Q: What does r²SCAN give for Ca3Cu2Sb2Sr [P-4m2]?
A: The cell volume V is 213.8 Å³ and the number of atoms in the cell is 8.

Task: estimate the r²SCAN result for Hg2LiMg [Fm-3m].
Answer: cell volume V (Z = 4) 309.8 Å³ and volume per atom 19.36 Å³

Task: estimate the r²SCAN result for MgO3Si [Cmme].
Answer: cell volume V (20 atoms) 279.0 Å³

Task: estimate the HSE06 result for zabuyelite (CLi2O3).
Answer: cell volume V (Z = 4) 239.5 Å³

Q: What does r²SCAN give for CuNaSe3Zr [Pnma]?
A: The cell volume V (Z = 4) is 540.5 Å³.

Task: estimate the PET-OMAD-S (machine-learned potential) result for TaRhPt [Imm2].
Answer: cell volume V (Z = 2) 91.18 Å³

Q: What does HSE06 give for AgInSn2 [P4/mmm]?
A: The cell volume V (Z = 1) is 98.74 Å³.

Q: What does PBEsol give for O5PbSr4 [C2/m]?
A: The cell volume V is 339.8 Å³ and the number of formula units Z is 2.

Q: What does r2SCAN+U+rVV10 give for AgCl5MnRb [C2/c]?
A: The cell volume V is 885.8 Å³ and the number of atoms in the cell is 32.

Task: estimate the PBEsol result for AlGaSTe2 [Cc].
Answer: cell volume V 563.8 Å³ and number of formula units Z 4

Task: estimate the r2SCAN+rVV10 result for SbCH3Cl2 [P2_1/m].
Answer: cell volume V (Z = 2) 240.2 Å³

Q: What does HISS give for Co2Ga4NiY [R-3m]?
A: The cell volume V (hexagonal axes) is 351.1 Å³ and the number of atoms in the cell is 24.